First-principles data

Within DFT-PBEsol, Ni4GeSi3 (Pm) is found to have a unit cell volume of 97.02 Å³, a number of formula units Z of 1 and a volume per atom of 12.13 Å³.

YPdAs (Pnma) was studied in DFT-r2SCAN, where its unit cell volume (Z = 4) equals 230.8 Å³.

Within DFT-HSE06, Zn2SnO4 (Cmmm) is found to have a unit cell volume (Z = 2) of 165.2 Å³.

Y2Zr2O7 (Cm) was studied in DFT-r2SCAN, where its unit cell volume (22 atoms) equals 286.7 Å³.

Ge6SSeTe4 (P-3m1) was studied in DFT-r2SCAN, where its unit cell volume (Z = 1) equals 295.7 Å³.

BaNiAs2 (Cmcm) was studied in DFT-r2SCAN, where its unit cell volume (Z = 4) equals 346.1 Å³ and its volume per atom equals 21.63 Å³.

Within r2SCAN+rVV10, Hg2TeS (P3221) is found to have a unit cell volume of 333.6 Å³ and a number of formula units Z of 3.

TaFeB3 (Cmcm) was studied in DFT-r2SCAN, where its unit cell volume (Z = 4) equals 175.0 Å³.

Sc2CN (R-3m) was studied in DFT-r2SCAN, where its unit cell volume (hexagonal axes) equals 145.2 Å³ and its number of formula units Z equals 3.

Within DFT-r2SCAN, W5N6 (P63/mcm) is found to have a unit cell volume (22 atoms) of 232.1 Å³ and a volume per atom of 10.55 Å³.

Within DFT-HSE06, TiV3In2B2 (P3m1) is found to have a unit cell volume of 114.3 Å³, a number of formula units Z of 1 and a volume per atom of 14.28 Å³.

Within MACE-MPA-0 (machine-learned potential), TaSbO5 (Pmma) is found to have a unit cell volume of 199.6 Å³ and a number of formula units Z of 2.

Within PET-OMat-S (machine-learned potential), SnBi2Se2Te2 (I-4m2) is found to have a unit cell volume of 451.9 Å³, a number of atoms in the cell of 14 and a volume per atom of 32.28 Å³.

Within PET-OMAD-S (machine-learned potential), Ge3Sn3Se5Te (C2/m) is found to have a unit cell volume of 592.7 Å³, a number of formula units Z of 2 and a volume per atom of 24.69 Å³.

Within DFT-r2SCAN, Ca2MgN2 (P21/c) is found to have a unit cell volume (20 atoms) of 313.6 Å³.

ZnSc2S4 (Fd-3m) was studied in LAK, where its unit cell volume equals 1186 Å³ and its number of atoms in the cell equals 56.

Within DFT-r2SCAN, BaCa(CO3)2 (C2/c) is found to have a unit cell volume (40 atoms) of 538.4 Å³.

Within DFT-r2SCAN, La2HfRuAs2O2 (P-4m2) is found to have a unit cell volume (Z = 1) of 154.3 Å³ and a volume per atom of 19.29 Å³.

Within DFT-r2SCAN, Pt3Ni3Cd2 (Pmmm) is found to have a unit cell volume (Z = 1) of 116.1 Å³.

Within DFT-r2SCAN, KTlS (P3m1) is found to have a unit cell volume (Z = 1) of 96.13 Å³ and a volume per atom of 32.04 Å³.

PdNiP (P-62m) was studied in DFT-r2SCAN, where its unit cell volume equals 112.3 Å³ and its number of atoms in the cell equals 9.

Y2SeSCl2 (Pmm2) was studied in DFT (LDA), where its unit cell volume equals 153.1 Å³, its number of atoms in the cell equals 6 and its volume per atom equals 25.52 Å³.

PaO2 (Fm-3m) was studied in r2SCAN+D4, where its unit cell volume equals 159.8 Å³ and its number of atoms in the cell equals 12.

Within DFT-r2SCAN, HfTi4C4P (I4/mmm) is found to have a unit cell volume of 239.5 Å³ and a number of atoms in the cell of 20.

Li2SrNiH6 (C2/m) was studied in DFT-r2SCAN, where its unit cell volume (Z = 2) equals 206.6 Å³.

Within DFT-HSE06, RaPoO3 (R3c) is found to have a unit cell volume (hexagonal axes) of 548.4 Å³ and a number of atoms in the cell of 30.

CaIrO3 (P6322) was studied in DFT-r2SCAN, where its unit cell volume equals 135.2 Å³ and its number of formula units Z equals 2.

BaCuSi2P3 (P21/m) was studied in DFT-r2SCAN, where its unit cell volume (14 atoms) equals 305.6 Å³.

Mg2CdHgTe4 (I-4) was studied in SevenNet-0 (machine-learned potential), where its unit cell volume equals 569.2 Å³ and its number of formula units Z equals 2.

Within DFT-r2SCAN, Er2PdGa3 (Cm) is found to have a unit cell volume (12 atoms) of 232.0 Å³.

Sc3In5BAl3N12 (P31m) was studied in DFT-r2SCAN, where its unit cell volume (Z = 1) equals 310.7 Å³.

Au4AgIn (C2/m) was studied in DFT-HSE06, where its unit cell volume (12 atoms) equals 217.9 Å³ and its volume per atom equals 18.16 Å³.